Computed values

formula & symmetry & method & result \\
\hline
LiRhGa2 & Fm-3m & DFT (PBEsol) & unit cell volume 214.7 Å³; number of formula units Z 4 \\
SnZrS$_{2}$Se$_{2}$ & #12 & r²SCAN+D3(BJ) & unit cell volume 297.8 Å³; number of formula units Z 2 \\
Cd2CrGe2 & Imm2 & BLYP & unit cell volume 244.1 Å³; number of atoms in the cell 10; volume per atom 24.41 Å³ \\
SnHgPb$_{3}$S$_{5}$ & #107 & DFT-LDA & unit cell volume (20 atoms) 467.8 Å³; volume per atom 23.39 Å³ \\
Cu$_{2}$AgCo$_{9}$ & #2 & MACE-MPA-0 (machine-learned potential) & unit cell volume 140.6 Å³; number of formula units Z 1; volume per atom 11.71 Å³ \\
Ti$_{6}$CuN$_{4}$ & #63 & r2SCAN meta-GGA & unit cell volume (44 atoms) 487.1 Å³ \\
Ba6(S3)(SH)2SF6 & P1 & r²SCAN+rVV10 & unit cell volume 425.6 Å³; number of atoms in the cell 20 \\
Sr3Mo2Al3 & Cmcm & r2SCAN meta-GGA & unit cell volume 4827 Å³; number of formula units Z 20 \\
RhMnCuSe$_{4}$ & #74 & r2SCAN meta-GGA & unit cell volume (28 atoms) 554.1 Å³; volume per atom 19.79 Å³ \\
NaRbTe & P-62m & DFT (PBEsol) & unit cell volume 353.5 Å³; number of formula units Z 3 \\
MgRh2Si & Fm-3m & r²SCAN+rVV10 & unit cell volume (Z = 4) 209.1 Å³ \\
B1 rubidium fluoride & - & revTPSS & unit cell volume (8 atoms) 185.7 Å³ \\